First-principles data

- Ni2HgRb3F9 in P-3m1, #164: r2SCAN+U density of states effective mass for electrons 0.70 mₑ, effective density of states at the conduction band edge at 300 K 1.5e+19 per cm³, energy distance to the next-lowest conduction band with the same spin orientation 1.86 eV, mh 4.6 mₑ, m*_DOS,h 11 mₑ, effective DOS Nv (T = 300 K) 9.4e+20 per cm³
- EuLaNaH6 in P3, #143: r²SCAN density of states effective mass for electrons 1.1 mₑ, effective density of states at the conduction band edge at 300 K 2.9e+19 per cm³, energy distance to the next-lowest conduction band with the same spin orientation 0.67 eV, opposite-spin CB edge relative to the overall CB minimum 0.15 eV, m*_DOS,h 41 mₑ, effective DOS Nv (T = 300 K) 6.6e+21 per cm³
- OsCaBa2N4 in Pmmn, #59: r²SCAN density of states effective mass for electrons 6.8 mₑ, effective density of states at the conduction band edge at 300 K 4.4e+20 per cm³, energy separation to the next conduction band 0.00 eV, mh 2.0 mₑ, m*_DOS,h 7.6 mₑ, effective DOS Nv (T = 300 K) 5.2e+20 per cm³
- Rb4AsH in C2/c, #15: r2SCAN+rVV10 density of states effective mass for electrons 1.1 mₑ, effective density of states at the conduction band edge at 300 K 3e+19 per cm³, energy separation to the next conduction band 0.71 eV, mh 3.6 mₑ, m*_DOS,h 7.1 mₑ, effective DOS Nv (T = 300 K) 4.8e+20 per cm³
- RbPbTbCl6 in P-31c: r2SCAN+rVV10 density of states effective mass for electrons 2.8 mₑ, effective density of states at the conduction band edge at 300 K 1.2e+20 per cm³, energy separation to the next conduction band 0.00 eV, mh 14 mₑ, m*_DOS,h 19 mₑ, effective DOS Nv (T = 300 K) 2.1e+21 per cm³
- PuTl5Te4 in C2/m, #12: r2SCAN+rVV10 density of states effective mass for electrons 0.84 mₑ, effective density of states at the conduction band edge at 300 K 1.9e+19 per cm³, energy distance to the next-lowest conduction band with the same spin orientation 0.29 eV, mh 2.8 mₑ, m*_DOS,h 3.2 mₑ, effective DOS Nv (T = 300 K) 1.4e+20 per cm³
- AuAs2F12 in P-1, #2: r2SCAN+rVV10 density of states effective mass for electrons 25 mₑ, effective density of states at the conduction band edge at 300 K 3.2e+21 per cm³, energy distance to the next-lowest conduction band with the same spin orientation 1.98 eV, m*_DOS,h 23 mₑ, effective DOS Nv (T = 300 K) 2.8e+21 per cm³, E(VB) − E(VB−1) in the spin channel of the valence-band maximum 0.33 eV
- Cd2RuF8 in C2/m: r²SCAN density of states effective mass for electrons 30 mₑ, effective density of states at the conduction band edge at 300 K 4.2e+21 per cm³, energy distance to the next-lowest conduction band with the same spin orientation 0.00 eV, m*_DOS,h 29 mₑ, effective DOS Nv (T = 300 K) 4e+21 per cm³, E(VB) − E(VB−1) in the spin channel of the valence-band maximum 0.71 eV